## Zr2TiS6 (space group C2/m)
r2SCAN+rVV10 results
Pugh's ratio B/G: 1.46
longitudinal sound velocity: 4.53 km/s
transverse sound velocity: 2.71 km/s
Debye velocity: 3.00 km/s
characteristic Debye temperature Θ: 320 K
glass limit of κ_lat: 0.71 W/mK

## Ni3Sn4 (space group C2/m), dilute solid solution of barium
r²SCAN results
remark: it replaces Sn
ΔH_sol at saturation: 2.90 eV
solute misfit volume: 18.9 Å³ per solute atom

## LaPd4Zn (space group F-43m)
SevenNet-0 (machine-learned potential) results
mean atomic volume: 18.5 Å³/atom

## U2Ti (space group P6/mmm), (10-11) surface, ending in U over Ti
r²SCAN results
WF: 3.77 eV

## CuAs2Te2 (space group R-3m)
rev-vdW-DF2 results
ΔE_f: 0.02 eV atom⁻¹

## LiZn14Pd4AlO20 (space group P-42m)
r²SCAN results
high-frequency dielectric constant ε_∞ (r2SCAN): 4.73

## ZrIn3 (space group I4/mmm), +1.2% biaxial strain in the (001) plane
GGA-PBEsol results
N(E) within ~0.2 eV of E_F: 0.387 states/eV per atom
mean Fermi velocity ⟨v_F⟩: 5.887 10⁵ m/s
energy relative to the unstrained structure: 3.835 meV/atom
mean in-plane stress σ_∥ (positive = tensile): 2.179 GPa

## Sc3Ru2RhSn3 (space group P-62m)
r²SCAN results
real part of the dielectric function at 633 nm: 12
absorptive part ε_2 of the complex permittivity for 633 nm light: 18